{"compound": "CaReO4Cl·2H2O", "space_group": "Cmcm", "method": "r2SCAN", "elastic stiffness constant C44 [GPa]": 24.4, "elastic stiffness constant C55 [GPa]": 20.1, "elastic stiffness constant C66 [GPa]": 17.1}